{"formula": "ScZr4Ru5", "sg": "P4/mmm", "xc": "r2SCAN meta-GGA", "ε1 at 633 nm": 2.9, "absorptive part ε2 of the complex permittivity for 633 nm light": 23}
{"formula": "AgMn2InTe4", "sg": "I-42m", "case": "ε_biax = -0.75% in the (001) plane", "xc": "DD-RSH-CAM", "calculated lowest direct band-gap energy E_dir [eV]": 2.135, "largest on-site spin moment [μ_B]": 4.721}
{"formula": "Sr2CuO4", "sg": "I4/mmm", "case": "at 16 gigapascals", "xc": "HSE06 hybrid DFT", "lowest zone-center optical phonon frequency (negative if imaginary) [cm⁻¹]": 145.9}
{"formula": "Cu2TiTe3", "sg": "Pmmn", "case": "temperature: 600, bands: hse06, carriers: holes, doping: 19", "xc": "perturbation theory (r²SCAN)", "high-frequency dielectric constant used as input to AMSET": 11.7}
{"formula": "BaPtZn2", "sg": "R3m", "xc": "r2SCAN meta-GGA", "ε1 at 633 nm": -8.7, "absorptive part ε2 of the complex permittivity for 633 nm light": 12}
{"formula": "CsBS2", "sg": "R-3c", "xc": "r²SCAN+rVV10", "distance to the convex hull [meV per atom]": 0.0, "cohesive energy Ec [eV/atom]": 4.35, "density [g/cm³]": 2.90}
{"formula": "Ni12Cu2Si7", "sg": "P-6", "xc": "r2SCAN meta-GGA", "ε1 at 633 nm": -2.6, "absorptive part ε2 of the complex permittivity for 633 nm light": 18}
{"formula": "La4Pd2Ga5", "sg": "P2/m", "xc": "r2SCAN meta-GGA", "shear modulus [GPa]": 22.4, "Young's modulus E [GPa]": 60.1, "Poisson's ratio": 0.34, "density [g/cm³]": 6.99, "bulk modulus (K) [GPa]": 63.0, "Ranganathan–Ostoja-Starzewski anisotropy index": 0.92}
{"formula": "HfZr", "sg": "P-6m2", "xc": "r2SCAN meta-GGA", "ε2^inter(3 eV)": 19, "ε2^inter(5 eV)": 7.7}
{"formula": "BaIr2BP", "sg": "I4mm", "xc": "r2SCAN meta-GGA", "ħω_p [eV]": 2.76, "Fermi velocity vF (rms) [×10⁵ m/s]": 4.87, "figure of merit ρ0λ [×10⁻¹⁶ Ω m²]": 32.2, "minimum plasma frequency [eV]": 2.67, "ωp,max [eV]": 2.93, "best-axis ρλ [×10⁻¹⁶ Ω m²]": 28.2}
{"formula": "Ta5Nb4Pd(101)", "sg": "P4/mmm", "case": "12.8 Å thick", "xc": "optPBE-vdW", "DOS near EF (about ±0.2 eV) [states/eV per atom]": 1.017}
{"formula": "HoNi4As2", "sg": "P42/mnm", "xc": "r2SCAN meta-GGA", "elastic constant C11 [GPa]": 226, "elastic constant C12 [GPa]": 122, "elastic constant C13 [GPa]": 129, "elastic constant C33 [GPa]": 265, "elastic constant C44 [GPa]": 81.5, "elastic constant C66 [GPa]": 80.8}
{"formula": "SbO2F", "sg": "C2/c", "xc": "HSE06 hybrid DFT", "calculated energy band gap [eV]": 3.3}
{"formula": "Cu2AsTeSe2", "sg": "Cmc21", "xc": "r2SCAN meta-GGA", "σ_abs/V for a small spherical nanoparticle in water at λ = 400–700 nm [μm²/μm³]": 14, "σ_abs/V for a small spherical nanoparticle in water at λ = 700–1350 nm [μm²/μm³]": 6.2}
{"formula": "iron diboride(110)", "sg": "Pnma", "case": "outermost layer B, subsurface FeB", "xc": "r2SCAN meta-GGA", "B surface-atom displacement along the outward normal, referenced to the slab center [Å]": -0.51}
{"formula": "iodine(III) chloride", "sg": "P-1", "xc": "r²SCAN+rVV10", "bulk/shear modulus ratio": 1.68, "longitudinal sound velocity [km/s]": 2.61, "transverse wave speed cT [km/s]": 1.51, "vm [km/s]": 1.67, "Debye temperature θD [K]": 161, "minimum lattice thermal conductivity [W/m·K]": 0.33}